KLiS (#129)
functional: PET-OMAD-S (machine-learned potential)
average linear thermal expansion coefficient at 300 K: 27.63 ppm/°C
average Grüneisen parameter at 300 K: 1.346
Cp(300 K): 70.20 J/(mol K)
entropy (298.15 K): 88.32 J/(mol K)